Calculated properties

Formula & Symmetry & Theory & Result \\
\hline
orthorhombic CuBa$_2$O$_3$ & Immm & PET-OMAD-S (machine-learned potential) & unit cell volume (Z = 2) 200.3 Å³ \\
SrYO2I & I4mm & MACE-MPA-0+D3(BJ) (machine-learned potential) & cell volume V 222.2 Å³; number of formula units Z 2; volume per atom 22.22 Å³ \\